Computed values

With DFT (r2SCAN), we obtain for CaMn₃P₂ (space group C2/m, #12) an average QTAIM atomic volume of Ca of 14.5 Å³, an average QTAIM atomic volume of Mn of 13.2 Å³ and an average QTAIM atomic volume of P of 25.8 Å³. With r2SCAN+rVV10, we obtain for Y₂AuSb₄ (space group P4̄m2, #115) an average QTAIM atomic volume of Y of 16.4 Å³, an average QTAIM atomic volume of Au of 25.8 Å³ and an average QTAIM atomic volume of Sb of 31.2 Å³. With DFT (r2SCAN), we obtain for Sc₄RhZn₂Al (space group R3̄m, #166) an average QTAIM atomic volume of Sc of 11.7 Å³, an average QTAIM atomic volume of Rh of 28.7 Å³, an average QTAIM atomic volume of Zn of 22.2 Å³ and an average QTAIM atomic volume of Al of 25.4 Å³. With r2SCAN+rVV10, we obtain for C₂₁H₁₂Cl₂N₂O₃ (space group P1̄, #2) an average QTAIM atomic volume of C of 9.6 Å³, an average QTAIM atomic volume of H of 5.8 Å³, an average QTAIM atomic volume of O of 17.5 Å³, an average QTAIM atomic volume of N of 12.3 Å³ and an average QTAIM atomic volume of Cl of 30.8 Å³.